First-principles data

| Formula | Space group | Functional | Result |
|---|---|---|---|
| Sc3NiGa3Si2 | P-62m | DFT (r2SCAN) | unit-cell volume 145.8 Å³; number of atoms in the cell 9 |
| PbZrNAs | No. 156 | DFT (LDA) | unit-cell volume 84.89 Å³; number of formula units Z 1 |